Formula  Symmetry  Theory  Spin polarization P of the electric current [%]
Ba<sub>2</sub>AuUS<sub>5</sub>  Cmc2<sub>1</sub>  r2SCAN+rVV10  19
Ba<sub>2</sub>Tb<sub>2</sub>Co<sub>4</sub>O<sub>11</sub>  P2  r2SCAN+U  5